formula  space group  experiment  theory  heat of formation [eV per atom]
ε-Cu3Sn  Pmmn, no. 59  formation enthalpy = -32.8 kJ/mol (orthorhombic Cu3Ti type)  DFT-r2SCAN  0.03